Computed values

At the r2SCAN+rVV10 level, CsPdI2Br6 (C2) shows a valence-band separation Ev1 − Ev2 within the VBM spin channel of 0.25 eV.
At the HSE06 + SOC level, Hf2Pd2AlBi (I-42d) shows a Seebeck coefficient α at 300 K without doping of -275 uV/K, a Seebeck coefficient α at 600 K without doping of -143 uV/K and a Seebeck coefficient α at 900 K without doping of -113 uV/K.